First-principles data

| Crystal | Space group | Functional | Result |
|---|---|---|---|
| GeS | R3m, rhombohedral | PET-OMAD-S (machine-learned potential) | volume of the unit cell (hexagonal axes) 117.0 Å³; number of atoms in the cell 6 |
| VMnAl | I4mm, tetragonal | HSE06 | unit cell volume 74.87 Å³; number of atoms in the cell 6 |
| Sc2SiGe | Pm, monoclinic | PBEsol | unit cell volume (4 atoms) 72.44 Å³ |
| KPt2Al2 | I4/mmm | r2SCAN+rVV10 | unit cell volume (Z = 2) 195.0 Å³ |
| Ta2SnO6 | C2/c | r²SCAN | unit-cell volume (Z = 4) 467.0 Å³ |
| K2PbSn2Se4 | C2/m, monoclinic | HSE06 | volume of the conventional unit cell (18 atoms) 570.3 Å³ |
| Al3CrO6 | R-3, rhombohedral | HSE06 | volume of the conventional unit cell (hexagonal axes, Z = 6) 525.0 Å³ |
| Pb3Ni2Se5 | Cmmm, orthorhombic | r2SCAN+rVV10 | unit-cell volume (20 atoms) 476.7 Å³ |
| NaAcBi2Te | P4/nmm | rev-vdW-DF2 | cell volume V 321.8 Å³; number of formula units Z 2 |
| GdRbO2 | R-3m, rhombohedral | PBEsol | cell volume V (hexagonal axes, Z = 3) 239.3 Å³ |
| TaRu2Fe | Fm-3m | PBEsol | cell volume V 227.4 Å³; number of atoms in the cell 16 |
| Ni3AlZn2Ga | C2/m, monoclinic | PET-OMAD-S (machine-learned potential) | unit-cell volume (14 atoms) 181.0 Å³; volume per atom 12.93 Å³ |
| TbNi2B2C | I4/mmm, tetragonal | r²SCAN | cell volume 129.2 Å³; number of formula units Z 2; volume per atom 10.77 Å³ |
| SrAgPO4 | Cmcm, orthorhombic | MACE-MPA-0+D3(BJ) (machine-learned potential) | unit cell volume (Z = 4) 399.0 Å³; volume per atom 14.25 Å³ |
| SmPtGe | I4_1md, tetragonal | PBEsol | cell volume V (Z = 4) 253.2 Å³ |
| NbPt | Pm-3m, cubic | r²SCAN | unit cell volume 33.81 Å³; number of atoms in the cell 2 |
| WMoN2 | P-3m1 | r²SCAN | conventional cell volume 40.03 Å³; number of formula units Z 1 |
| KTaTe3 | P63/mmc | r²SCAN | volume of the conventional unit cell (Z = 2) 346.7 Å³ |
| ZrPd2Zn | P6_3/mmc, hexagonal | PET-OMAD-S (machine-learned potential) | unit cell volume (Z = 2) 132.8 Å³ |
| V4SiS8 | F-43m, cubic | r²SCAN | unit-cell volume 918.3 Å³; number of formula units Z 4 |
| Sr4Ga6O13 | I-43m, cubic | HSE06 | conventional cell volume (Z = 2) 796.7 Å³ |
| Ba2SrBr6 | P-62m | PBEsol | unit cell volume 279.9 Å³; number of formula units Z 1; volume per atom 31.10 Å³ |
| KEuGeS4 | P2_1, monoclinic | PBE0 | unit cell volume (Z = 2) 372.3 Å³ |
| Cu4Si2Te3Se3 | P1, triclinic | r²SCAN | conventional cell volume 279.2 Å³; number of formula units Z 1 |